r²SCAN predicts that intermetallic Sc2PtGa3 (Fmmm) has a cell volume of 836.6 Å³, a number of atoms in the cell of 48 and a volume per atom of 17.43 Å³.
r2SCAN+rVV10 gives Cd2AgAlTe4 (cadmium silver aluminum telluride) (I-42m) a cell volume of 519.2 Å³ and a number of atoms in the cell of 16.